First-principles data

With r2SCAN+rVV10, we obtain for rhombohedral rubidium samarium neptunium sulfide Rb4Sm3NpS8 in No. 166 (remark: 4f levels left out) a formation energy relative to the convex hull of 0.0 meV per atom, a ρ_calc of 4.72 g/cm3, a total magnetization excluding 4f moments of 4 μB per formula unit and a ΔEf with SOC of -2.076 eV per atom.